With r²SCAN, we obtain for Al2C in P-3m1 an unscreened Drude plasma energy of 4.38 eV, a smallest eigenvalue of the unscreened plasma frequency tensor of 4.25 eV, a percentage of solar radiation absorbed by an opaque slab of 55 %, a light transmittance τ$_{v}$ of a 10 nm layer of 34 %, a width of the hyperbolic frequency range of 0.00 eV and an avg. Im ε$_{inter}$ for λ from 800 to 2500 nm of 9.8.

With r²SCAN, we obtain for PtInGa in Pnma a wavelength of the reflectance dip of 440 nm and a reflectance at the dip minimum of 37 %.

With HSE06 + SOC, we obtain for n-type conduction in cubic Zn$_{3}$BeSe$_{4}$ in P-43m an absolute Seebeck coefficient S(T = 600 K) at doping level N = 1e+18 cm⁻³ of -353 uV/K, an absolute Seebeck coefficient S(T = 600 K) at doping level N = 1e+19 cm⁻³ of -169 uV/K and an absolute Seebeck coefficient S(T = 600 K) at doping level N = 1e+20 cm⁻³ of -51 uV/K.

With r²SCAN, we obtain for hexagonal CdHOBr in P6$_{3}$mc (+1.5% biaxial strain in the (0001) plane) an ε$_{⊥}$ (normal to the (0001) plane) of -1.932 %.